First-principles data

r2SCAN meta-GGA predicts that tetragonal Y₂Ga₂Al (P4/mbm) has an occupation n_3p per Al atom of 2.2 and a DOS-weighted average of E − EF over occupied Al 3p states of -2.56 eV.

r2SCAN meta-GGA predicts that monoclinic Ag₆OF₄ (Cc) has an occupation n_4d per Ag atom of 9.8, an Ag 4d-band center vs. VBM (occupied states) of -2.60 eV, an occupation n_2p per O atom of 5.0, an O 2p-band center vs. VBM (occupied states) of -3.14 eV, an occupation n_2p per F atom of 5.7 and a F 2p-band center vs. VBM (occupied states) of -4.21 eV.

r2SCAN+rVV10 gives orthorhombic TaIrS₄ (Pmn2₁) an occupation n_5d per Ir atom of 7.4, an Ir 5d-band center vs. VBM (occupied states) of -3.43 eV, an occupation n_5d per Ta atom of 3.7, an occupation n_3p per S atom of 4.4 and a S 3p-band center vs. VBM (occupied states) of -3.45 eV.

r2SCAN meta-GGA predicts that Y4Ir2In5 (P2/m) has an occupation n_5p per In atom of 2.1 and a DOS-weighted average of E − EF over occupied In 5p states of -2.44 eV.

r2SCAN+rVV10 gives tetragonal CaTe₂ (I4/mcm) an occupation n_5s per Te atom of 1.9, a Te 5s-band center vs. VBM (occupied states) of -11.67 eV, an occupation n_5p per Te atom of 4.7 and a Te 5p-band center vs. VBM (occupied states) of -3.22 eV.

r2SCAN+rVV10 gives monoclinic K₃AuBi₂ (C2/c) an occupation n_6p per Bi atom of 4.0 and a Bi 6p-band center vs. VBM (occupied states) of -1.76 eV.

r2SCAN+rVV10 predicts that cubic ordered CsSr₀.₅Ca₀.₅I₃ (Fm3̄m) has an occupation n_5p per Cs atom of 6.0, a Cs 5p-band center vs. VBM (occupied states) of -7.57 eV, an occupation n_5p per I atom of 5.7 and an I 5p-band center vs. VBM (occupied states) of -1.08 eV.

r2SCAN meta-GGA predicts that EuAs2O6 (P-31m) has an occupation n_4p per As atom of 1.2, a DOS-weighted average of E − EF over occupied As 4p states of -9.35 eV, an occupation n_2p per O atom of 4.7 and a DOS-weighted average of E − EF over occupied O 2p states of -6.52 eV.

r2SCAN+rVV10 predicts that K2SrSnCl6 (R3) has an occupation n_3p per K atom of 6.0, a K 3p-band center vs. VBM (occupied states) of -12.34 eV, an occupation n_5s per Sn atom of 1.9, a Sn 5s-band center vs. VBM (occupied states) of -4.26 eV, an occupation n_5p per Sn atom of 1.3 and an occupation n_3p per Cl atom of 5.7.

r2SCAN meta-GGA gives rhombohedral Ca₃Au₂Ga₇ (R3̄m) an occupation n_5d per Au atom of 9.6, a DOS-weighted average of E − EF over occupied Au 5d states of -5.21 eV, an occupation n_4s per Ga atom of 1.2, a DOS-weighted average of E − EF over occupied Ga 4s states of -6.36 eV, an occupation n_4p per Ga atom of 2.5 and a DOS-weighted average of E − EF over occupied Ga 4p states of -3.35 eV.

r2SCAN meta-GGA predicts that tetragonal Pd₂Zn₂In (P4/mbm) has an occupation n_4d per Pd atom of 9.5, a DOS-weighted average of E − EF over occupied Pd 4d states of -3.20 eV, an occupation n_3d per Zn atom of 10, a DOS-weighted average of E − EF over occupied Zn 3d states of -7.31 eV, an occupation n_5s per In atom of 1.3 and a DOS-weighted average of E − EF over occupied In 5s states of -5.61 eV.

r2SCAN meta-GGA gives orthorhombic BaB₂O₄ (Imma) an occupation n_5p per Ba atom of 5.9, a Ba 5p-band center vs. VBM (occupied states) of -10.60 eV, an occupation n_2p per B atom of 1.0, a B 2p-band center vs. VBM (occupied states) of -5.48 eV, an occupation n_2p per O atom of 5.0 and an O 2p-band center vs. VBM (occupied states) of -3.06 eV.

r2SCAN+rVV10 predicts that monoclinic Ba₆Au₂HI₃ (C2/m) has an occupation n_5p per Ba atom of 6.0, a DOS-weighted average of E − EF over occupied Ba 5p states of -14.69 eV, an occupation n_5d per Au atom of 9.8, a DOS-weighted average of E − EF over occupied Au 5d states of -4.90 eV, an occupation n_1s per H atom of 1.6 and a DOS-weighted average of E − EF over occupied H 1s states of -4.08 eV.

r2SCAN meta-GGA gives tetragonal Y₃Ag₄ (I4/mmm) an occupation n_4d per Y atom of 2.2, a DOS-weighted average of E − EF over occupied Y 4d states of -1.65 eV, an occupation n_4d per Ag atom of 9.8 and a DOS-weighted average of E − EF over occupied Ag 4d states of -5.11 eV.

r2SCAN+rVV10 gives monoclinic Fr₅H₃I₂ (C2/m) an occupation n_1s per H atom of 1.6, a H 1s-band center vs. VBM (occupied states) of -0.42 eV, an occupation n_5p per I atom of 5.7 and an I 5p-band center vs. VBM (occupied states) of -2.13 eV.

r2SCAN+U gives rhombohedral Ni₂HfGeO₆ (R3) an occupation n_3d per Ni atom of 8.2, a Ni 3d-band center vs. VBM (occupied states) of -2.61 eV, an occupation n_5d per Hf atom of 1.7, a Hf 5d-band center vs. VBM (occupied states) of -4.05 eV, an occupation n_4s per Ge atom of 0.6 and a Ge 4s-band center vs. VBM (occupied states) of -7.97 eV.

r2SCAN meta-GGA gives HfZn (Cmcm) an occupation n_5d per Hf atom of 3.4, a DOS-weighted average of E − EF over occupied Hf 5d states of -1.64 eV, an occupation n_3d per Zn atom of 9.9 and a DOS-weighted average of E − EF over occupied Zn 3d states of -7.28 eV.

r2SCAN meta-GGA gives La2Ni5Cu12 (R-3m) an occupation n_3d per Cu atom of 9.7 and a DOS-weighted average of E − EF over occupied Cu 3d states of -3.13 eV.

r2SCAN+rVV10 gives rhombohedral InTi₄Te₈ (R3̄m) an occupation n_5s per In atom of 1.6, a DOS-weighted average of E − EF over occupied In 5s states of -4.39 eV, an occupation n_5p per In atom of 1.4, an occupation n_3d per Ti atom of 2.8, a DOS-weighted average of E − EF over occupied Ti 3d states of -2.37 eV and an occupation n_5s per Te atom of 1.8.

r2SCAN meta-GGA gives tetragonal CoGa₅ (I4/mcm) an occupation n_3d per Co atom of 8.0, a DOS-weighted average of E − EF over occupied Co 3d states of -1.69 eV, an occupation n_4s per Ga atom of 1.1, a DOS-weighted average of E − EF over occupied Ga 4s states of -6.23 eV, an occupation n_4p per Ga atom of 2.0 and a DOS-weighted average of E − EF over occupied Ga 4p states of -4.10 eV.

r2SCAN+rVV10 gives triclinic C₁₆H₁₀F₆N₂O₂Pd (P1̄) an occupation n_2p per C atom of 2.5, a C 2p-band center vs. VBM (occupied states) of -5.91 eV, an occupation n_2p per O atom of 4.6, an O 2p-band center vs. VBM (occupied states) of -4.91 eV, an occupation n_2p per F atom of 5.1 and a F 2p-band center vs. VBM (occupied states) of -6.88 eV.

r2SCAN meta-GGA predicts that tetragonal LiCdInF₆ (P4₂nm) has an occupation n_4d per Cd atom of 10, a Cd 4d-band center vs. VBM (occupied states) of -4.50 eV, an occupation n_5s per In atom of 0.4, an In 5s-band center vs. VBM (occupied states) of -4.21 eV, an occupation n_5p per In atom of 0.5 and an In 5p-band center vs. VBM (occupied states) of -2.54 eV.

r2SCAN+rVV10 gives Cs2HfCl4F2 (C2/m) an occupation n_5p per Cs atom of 6.0, a Cs 5p-band center vs. VBM (occupied states) of -5.67 eV, an occupation n_5d per Hf atom of 1.8, a Hf 5d-band center vs. VBM (occupied states) of -2.64 eV, an occupation n_3p per Cl atom of 5.5 and a Cl 3p-band center vs. VBM (occupied states) of -1.12 eV.

r2SCAN+U predicts that orthorhombic Na₂UO₂(BO₃) (Cmcm) has an occupation n_2p per O atom of 4.8 and an O 2p-band center vs. VBM (occupied states) of -3.80 eV.

r2SCAN+rVV10 predicts that monoclinic C₆N₂Se₂S₂Cl₂ (P2₁/c) has an occupation n_3p per S atom of 3.9, a S 3p-band center vs. VBM (occupied states) of -4.27 eV, an occupation n_3p per Cl atom of 5.0 and a Cl 3p-band center vs. VBM (occupied states) of -4.70 eV.

r2SCAN meta-GGA gives ScSeO4 (Pc) an occupation n_3d per Sc atom of 1.2, a Sc 3d-band center vs. VBM (occupied states) of -2.82 eV, an occupation n_4p per Se atom of 1.7, a Se 4p-band center vs. VBM (occupied states) of -5.67 eV, an occupation n_2p per O atom of 4.9 and an O 2p-band center vs. VBM (occupied states) of -2.88 eV.

r2SCAN meta-GGA predicts that tetragonal Mn₂Co₂NiRhAl₂ (P4̄m2) has an occupation n_4d per Rh atom of 8.5, a DOS-weighted average of E − EF over occupied Rh 4d states of -3.02 eV, an occupation n_3p per Al atom of 2.6 and a DOS-weighted average of E − EF over occupied Al 3p states of -3.58 eV.

r2SCAN+rVV10 gives tetragonal CuAuIn₂Se₄ (I4̄2m) an occupation n_5p per In atom of 1.5, an occupation n_4p per Se atom of 4.6 and a DOS-weighted average of E − EF over occupied Se 4p states of -3.75 eV.

r2SCAN+rVV10 predicts that monoclinic CaYAuTe₃ (P2₁/m) has an occupation n_4d per Y atom of 1.9, an occupation n_5d per Au atom of 9.8, an Au 5d-band center vs. VBM (occupied states) of -4.38 eV, an occupation n_5s per Te atom of 1.8, a Te 5s-band center vs. VBM (occupied states) of -11.27 eV and an occupation n_5p per Te atom of 4.8.

r2SCAN+U predicts that HgMn(SeO4)2 (C2/m) has an occupation n_2p per O atom of 4.9 and an O 2p-band center vs. VBM (occupied states) of -3.73 eV.

r2SCAN meta-GGA predicts that orthorhombic HfZr₂ (Cmcm) has an occupation n_5d per Hf atom of 3.0, a DOS-weighted average of E − EF over occupied Hf 5d states of -1.67 eV, an occupation n_4d per Zr atom of 3.1 and a DOS-weighted average of E − EF over occupied Zr 4d states of -1.60 eV.

r2SCAN+rVV10 gives C16H20S2 (C2221) an occupation n_2p per C atom of 3.1, a C 2p-band center vs. VBM (occupied states) of -5.83 eV, an occupation n_1s per H atom of 0.7, a H 1s-band center vs. VBM (occupied states) of -5.87 eV, an occupation n_3p per S atom of 4.1 and a S 3p-band center vs. VBM (occupied states) of -3.91 eV.